Calculated properties

crystal	symmetry	functional	remark	result
Cd6S2Se3Te	P31m	PBEsol	-	unit cell volume 333.8 Å³; number of atoms in the cell 12
Fe3LaO6	Iba2	r2SCAN	-	unit cell volume (80 atoms) 968.0 Å³
KNb3O8	P21/m	HSE06	-	unit cell volume (Z = 2) 372.7 Å³
Au12Cu6Ge	R-3	r2SCAN	-	unit cell volume (hexagonal axes, 57 atoms) 900.6 Å³; volume per atom 15.80 Å³
FeLi4N2	Immm	r2SCAN	doubtful: this method may have relaxed the cell to another structure than the given one	unit cell volume (14 atoms) 173.3 Å³; volume per atom 12.38 Å³
SiSn	I212121	r2SCAN	-	unit cell volume 429.5 Å³; number of formula units Z 8
α-GeS	-	PBE+D3	D3 may have made this false	unit cell volume 170.9 Å³; number of formula units Z 4
ordered Zr0.5Ti0.5Si	Pmc21	PET-MAD-S 1.6 (machine-learned potential)	-	unit cell volume (8 atoms) 130.9 Å³